In2Ti5N3 (R-3m), neutral In vacancy; r²SCAN; net moment change per monovacancy (ΔM_vac) 0.00 Bohr magnetons
hexagonal yttrium zirconium tin carbide (YZrSnC) (P-6m2, hexagonal); HSE; formation enthalpy -0.8 eV per atom
cubic tungsten cobalt boride (W2Co21B6) (Fm-3m, cubic); r²SCAN; mean Bader atomic volume of tungsten 14.0 Å3; mean Bader atomic volume of cobalt 10.0 Å3; mean Bader atomic volume of boron 7.3 Å3
MgBeTe2 (I-42d); G0W0 with the Wannier-Mott model (from r2SCAN) (remark: with the binding by the Wannier-Mott model); theoretical optical bandgap at the G0W0/BSE level 3.51 eV; G0W0-BSE energy of the first direct exciton 3.51 eV
monoclinic ordered Ba0.5Sr0.5As3 (Cm, monoclinic); HSE06 with spin–orbit coupling; smallest eigenvalue of the σ/τ tensor at zero doping and 300 K 0.40 ×10¹⁸ per Ω m s; smallest eigenvalue of the σ/τ tensor at zero doping and 600 K 1.7 ×10¹⁸ per Ω m s; smallest eigenvalue of the σ/τ tensor at zero doping and 900 K 3.5 ×10¹⁸ per Ω m s
monoclinic Sr2CN2Cl2 (C2/m, monoclinic), missing strontium atom; r2SCAN with HSE06 band edges; zero-phonon line for electron capture in charge state -1 3.33 eV; lattice relaxation energy for electron capture by the -1 charge state 0.93 eV; average phonon energy for electron capture in charge state -1 57 meV; lower limit on the Huang–Rhys factor for electron capture by a center of charge -1 16.3; classical energy barrier to non-radiative electron capture by the defect in charge state -1 1.56 eV; emission peak energy for radiative electron capture in charge state -1 2.41 eV
monoclinic yttrium hafnium oxide (Y2HfO5) (C2/m, monoclinic); r²SCAN; magnetic moment 0.0 μB/atom
SO2F2 (P41212); r2SCAN+rVV10; magnitude of the O quadrupole coupling constant 7.42 MHz; max. NQR freq. (O) 2.21 MHz; F-site Vzz 25.1 ×10²¹ V/m²; EFG asymmetry parameter η at the F site 0.09
cubic LaPt3 intermetallic (Pm-3m, cubic); rSCAN; density of electronic states g(E) within roughly 0.2 eV on either side of the Fermi level 0.548 states/eV per atom; average electron speed at the Fermi level 4.696 10⁵ m/s
tetragonal niobium tungsten silicide (NbW2Si6) (I4/mmm, tetragonal), (110) slab, 9.1 Å thick film; r²SCAN; mean distance to the closest neighbouring atom 2.552 Å; distance between the top and bottom atomic planes of the slab 7.022 Å; minimum distance between any two atoms 2.481 Å
orthorhombic strontium vanadium oxide (SrV3O7) (Pmmn, orthorhombic), (101) slab, terminated by O (out of VO) over 2 O, Sr, V (out of VO) and 2 O, from the bulk band edges; r2SCAN+U; valence band maximum below the vacuum level 5.4 eV
tetragonal Ta4Nb3V intermetallic (P4/mmm, tetragonal); r²SCAN; plasma frequency ωp 5.67 eV; √⟨v_F²⟩ 4.32 ×10⁵ m/s; interconnect figure of merit ρλ 6.93 ×10⁻¹⁶ Ω m²; lowest plasma frequency ωp 4.37 eV; largest principal plasma frequency 6.22 eV; electrical resistivity times electron mean free path (ρ·λ) for transport along the best axis 5.64 ×10⁻¹⁶ Ω m²
orthorhombic barium copper scandium selenide (BaCuScSe3) (Cmcm, orthorhombic); r²SCAN; average on-site IFC (Ba) 63 N/m; average on-site IFC (Cu) 64 N/m; average on-site IFC (Sc) 92 N/m; average on-site IFC (Se) 101 N/m
monoclinic AgSi2BO6 (C2/c, monoclinic); r2SCAN with spin–orbit coupling; hole-band spin splitting 0.00 meV; valence-band linear Rashba/Dresselhaus spin-splitting coefficient 0.00 eV Å; conduction band spin-splitting energy 0.00 meV; coefficient α of the linear-in-k spin splitting in the conduction band 0.00 eV Å
rhombohedral MgSrSSe (R3m, rhombohedral); r²SCAN; lowest zone-centre optic mode frequency (negative when imaginary) 117.5 cm⁻¹; mean clamped-ion dielectric constant 5.033; static refractive index n(0) averaged over directions 2.244; signed birefringence (nε − nω) 0.013
Ta2NiAs (P21/m); PBEsol+DMFT; largest screened d-shell local moment in the paramagnetic phase 0.050 Bohr magnetons; maximum short-time (τ = 0) d-shell moment 1.029 Bohr magnetons; effective mass enhancement 1.093
tetragonal MoFe4Ni15 intermetallic (P4/mmm, tetragonal); r2SCAN with spin–orbit coupling; magnetic polarization J (spin only) 1.16 T
As4Te3Se3 (Cm); HSE; theoretical direct gap Eg^dir 0.72 eV; theoretical SOC-corrected band gap 0.61 eV; vs experiment: As2Se1.5Te1.5 (alloy, amorphous): optical gap 0.94 eV (optical absorption edge)
tetragonal MgAg6Ga intermetallic (P4/mmm, tetragonal); r²SCAN; modulus of elasticity in shear 26.4 GPa; E 72.4 GPa; lateral contraction ratio ν 0.37; D_calc 8.96 g/cm^3; bulk modulus 93.9 GPa; universal anisotropy index A^U 2.9
cubic ordered Cd0.75Zn0.25Te (P-43m, cubic), p-type transport; r2SCAN with spin–orbit coupling; maximum PF/τ at 300 K 5.9 ×10¹⁰ W/(m K² s); maximum PF/τ at 600 K 17 ×10¹⁰ W/(m K² s); maximum PF/τ at 900 K 33 ×10¹⁰ W/(m K² s)
SiN2 (Pa-3), Au substituting for Si, 1 in 8; r²SCAN; total spin magnetic moment of the cell 1 Bohr magnetons; largest single-site spin moment (m_max) 0.361 Bohr magnetons
CeMg2Si2-type Pd2BaAs2, p-type transport; r2SCAN with spin–orbit coupling (remark: The undoped crystal's own electrons and holes change the coefficient by 10 μV/K or more up to 10²¹ per cm³ at 300 K, up to 10²¹ at 600 K and up to 10²¹ at 900 K, and the second set's often at heavier doping and lower temperature too. Those values, of which some even have their sign reversed, hang on the overlap, and on giving electrons and holes the same relaxation time. r2SCAN can close a real gap); Seebeck coefficient (1e+18 cm⁻³ doping, 600 K) -12 uV/K; Seebeck coefficient (1e+19 cm⁻³ doping, 600 K) -13 uV/K; Seebeck coefficient (1e+20 cm⁻³ doping, 600 K) -13 uV/K; Seebeck coefficient (1e+21 cm⁻³ doping, 600 K) -16 uV/K
melt-quenched amorphous Al0.79La0.16Ti0.05Ox; r2SCAN+rVV10 (remark: a learned potential made the glass; this method failed its lab check; its conductivities tend to be low); harmonic (Allen-Feldman) thermal conductivity at 100 K 0.457 W/mK; harmonic (Allen-Feldman) thermal conductivity at 150 K 0.707 W/mK; harmonic (Allen-Feldman) thermal conductivity at 200 K 0.901 W/mK; harmonic (Allen-Feldman) thermal conductivity at 250 K 1.05 W/mK; harmonic (Allen-Feldman) thermal conductivity at 400 K 1.29 W/mK; harmonic (Allen-Feldman) thermal conductivity at 500 K 1.37 W/mK
tetragonal Sr2TeF2 (I4/mmm, tetragonal), substitutional bromine impurity at the tellurium site, in the growth limit that most favours this defect; r2SCAN with HSE06 band edges (remark: further charges may be stable); defect formation energy at the valence band maximum (q = +1) -2.10 eV; defect formation energy at the valence band maximum (q = 0) 0.88 eV